the a-Hf₀.₅Sr₀.₅O₁.₂₉N₀.₁₄/GaN heterojunction was studied in dielectric-dependent PBE0 (remark: a learned potential made the glass), where its calculated Eg,ins equals 4.723 eV.
the a-SiZnO₃/4H-SiC heterojunction was studied in dielectric-dependent PBE0 (remark: a learned potential made the glass), where its calculated Eg,ins equals 6.405 eV.
Within dielectric-dependent PBE0, the a-Hf₀.₈Al₀.₂O₁.₁₆N₀.₅/4H-SiC heterojunction (remark: a learned potential made the glass) is found to have a calculated Eg,ins of 4.32 eV.
the a-B₀.₉Zn₀.₁O₁.₄₅/Si heterojunction was studied in dielectric-dependent PBE0 (remark: a learned potential made the glass; this method failed its lab check), where its calculated Eg,ins equals 9.312 eV.
Within dielectric-dependent PBE0, amorphous Nd2O3 on GaN (remark: a learned potential made the glass; 4f levels left out) is found to have a calculated Eg,ins of 4.95 eV.
the a-Y₀.₉La₀.₁O₁.₅/4H-SiC heterojunction was studied in dielectric-dependent PBE0 (remark: a learned potential made the glass), where its calculated Eg,ins equals 5.563 eV.
Within dielectric-dependent PBE0, the a-Al₀.₆Mg₀.₄O₁.₁₁N₀.₁₂/GaN heterojunction (remark: a learned potential made the glass) is found to have a calculated Eg,ins of 5.905 eV.
the a-ErScO₃/4H-SiC heterojunction was studied in dielectric-dependent PBE0 (remark: a learned potential made the glass; 4f levels left out), where its calculated Eg,ins equals 5.67 eV.
Within dielectric-dependent PBE0, the a-Y₀.₉B₀.₁O₁.₂₉N₀.₁₄/4H-SiC heterojunction (remark: a learned potential made the glass) is found to have a calculated Eg,ins of 4.814 eV.
Within dielectric-dependent PBE0, the a-Nb₀.₇Ga₀.₃O₂.₂/GaN heterojunction (remark: a learned potential made the glass) is found to have a calculated Eg,ins of 5.668 eV.
the a-InTaO₄/Si heterojunction was studied in dielectric-dependent PBE0 (remark: a learned potential made the glass; this method failed its lab check), where its calculated Eg,ins equals 4.715 eV.